First-principles data

Pd12In3Sb (space group P4/mmm, tetragonal) | r²SCAN | volume per atom 16.0 A^3/atom
SrCaZn2 (space group P4/mmm, tetragonal) | r²SCAN | volume per atom 26.9 A^3/atom